Computed values

Li2C5O5·2H2O [C2/c, monoclinic] by r2SCAN+rVV10 -> average Bader volume of Li 3.1 Å3, average Bader volume of H 1.8 Å3, average Bader volume of C 6.8 Å3, average Bader volume of O 17.9 Å3
Cl [Cmce] by r2SCAN+rVV10 -> average Bader volume of Cl 25.6 Å3
Ba2GeS4 [Pnma] by r2SCAN+rVV10 -> average Bader volume of Ba 27.0 Å3, average Bader volume of Ge 12.1 Å3, average Bader volume of S 30.5 Å3
ZrCuNaTe3 [Pnma, orthorhombic] by r2SCAN+rVV10 -> average Bader volume of Na 10.1 Å3, average Bader volume of Cu 15.2 Å3, average Bader volume of Zr 14.9 Å3, average Bader volume of Te 40.5 Å3
NiTi3Hf3Sb2 [P-62m, hexagonal] by r²SCAN -> average Bader volume of Hf 17.6 Å3, average Bader volume of Ti 12.7 Å3, average Bader volume of Ni 21.1 Å3, average Bader volume of Sb 29.5 Å3
Fe8ZrSc3 [R3m, rhombohedral] by r²SCAN -> average Bader volume of Sc 11.1 Å3, average Bader volume of Zr 15.0 Å3, average Bader volume of Fe 15.9 Å3
Nb5B6 [Cmmm] by r²SCAN -> average Bader volume of Nb 12.6 Å3, average Bader volume of B 9.3 Å3
IrNi2Zr [Pmmn, orthorhombic] by r²SCAN -> average Bader volume of Zr 12.0 Å3, average Bader volume of Ni 12.2 Å3, average Bader volume of Ir 19.5 Å3
Sc4Sb2AsS [P2/m] by r²SCAN -> average Bader volume of Sc 11.6 Å3, average Bader volume of Sb 36.0 Å3, average Bader volume of As 31.1 Å3, average Bader volume of S 27.7 Å3
Sn4Pd2YbLi [Amm2, orthorhombic] by r²SCAN -> average Bader volume of Li 4.3 Å3, average Bader volume of Yb 17.2 Å3, average Bader volume of Pd 23.4 Å3, average Bader volume of Sn 26.6 Å3
PtRhBa2Ge [P4/nmm, tetragonal] by r²SCAN -> average Bader volume of Ba 29.3 Å3, average Bader volume of Rh 20.3 Å3, average Bader volume of Pt 39.2 Å3, average Bader volume of Ge 26.2 Å3
langbeinite-type Rb2Cd2S3O12 by r²SCAN -> average Bader volume of Rb 25.8 Å3, average Bader volume of Cd 14.3 Å3, average Bader volume of S 3.5 Å3, average Bader volume of O 15.9 Å3